Simulation summary

Within r²SCAN, the silver rhodium tin sulfide AgRhSnS₄ in Imma, orthorhombic (temperature: 300 K) is found to have a phonon thermal conductivity of 4.5 W/m·K, a lattice thermal conductivity κl in the absence of isotopic disorder of 4.5 W/m·K, a polycrystalline lattice thermal conductivity (100 nm grain size) of 2.6 W/m·K, a lattice thermal diffusivity of 2.4 mm²/s, a constant-volume volumetric heat capacity ρc_v of 1.83 MJ/(m³ K) and a specific-heat-weighted anharmonic phonon linewidth in percent of frequency of 1.4.

Within r²SCAN, CaZn₂TeO₆ in R3, rhombohedral (temperature: 300 K) is found to have a lattice thermal conductivity κL in the a direction of 2.2 W/m·K, a LTC along the b-axis of 2.2 W/m·K and a κph ∥ c of 1.7 W/m·K.

Within r2SCAN+rVV10, the lanthanum scandium selenide LaScSe₃ in Pnma, orthorhombic (temperature: 300 K) is found to have a phonon thermal conductivity of 1.6 W/m·K, a lattice thermal conductivity κl in the absence of isotopic disorder of 1.6 W/m·K, a polycrystalline lattice thermal conductivity (100 nm grain size) of 1.4 W/m·K, a lattice thermal diffusivity of 0.99 mm²/s, a constant-volume volumetric heat capacity ρc_v of 1.63 MJ/(m³ K) and a specific-heat-weighted anharmonic phonon linewidth in percent of frequency of 1.8.

Within r²SCAN, the calcium silver ruthenium oxide Ca₂Ag₃RuO₆ in C2/m, monoclinic (temperature: 600 K) is found to have a lattice thermal conductivity κL in the a direction of 2.5 W/m·K, a LTC along the b-axis of 2.5 W/m·K and a κph ∥ c of 3.8 W/m·K.

Within r2SCAN+U, the magnesium cobalt vanadium oxide Mg₂CoV₂O₈ in Cmce, orthorhombic (temperature: 300 K) is found to have a phonon thermal conductivity of 7.9 W/m·K, a lattice thermal conductivity κl in the absence of isotopic disorder of 8.0 W/m·K, a polycrystalline lattice thermal conductivity (100 nm grain size) of 5.1 W/m·K, a lattice thermal diffusivity of 2.9 mm²/s, a constant-volume volumetric heat capacity ρc_v of 2.73 MJ/(m³ K) and a specific-heat-weighted anharmonic phonon linewidth in percent of frequency of 1.6.

the strontium iron fluoride Sr₂FeF₆ in P2₁/c, monoclinic (temperature: 300 K) was studied in r2SCAN+U, where its lattice thermal conductivity κL in the a direction equals 1.3 W/m·K, its LTC along the b-axis equals 1.9 W/m·K and its κph ∥ c equals 1.6 W/m·K.

the copper aluminum fluoride CuAlF₆ in R-3, rhombohedral (temperature: 300 K) was studied in r²SCAN, where its lattice thermal conductivity κL in the a direction equals 14 W/m·K, its LTC along the b-axis equals 14 W/m·K and its κph ∥ c equals 20 W/m·K.

Cu₂(OH)₃Cl in P2₁/m, monoclinic (temperature: 300 K) was studied in r2SCAN+rVV10, where its phonon thermal conductivity equals 4.7 W/m·K, its lattice thermal conductivity κl in the absence of isotopic disorder equals 4.8 W/m·K, its polycrystalline lattice thermal conductivity (100 nm grain size) equals 3.5 W/m·K, its lattice thermal diffusivity equals 1.9 mm²/s and its constant-volume volumetric heat capacity ρc_v equals 2.43 MJ/(m³ K).